Ti<sub>2</sub>VSSe<sub>5</sub> in P3m1, #156 was studied in r²SCAN+D3(BJ) (remark: another spin order may be lower), where its magnetic moment equals 1.07 μB/formula unit.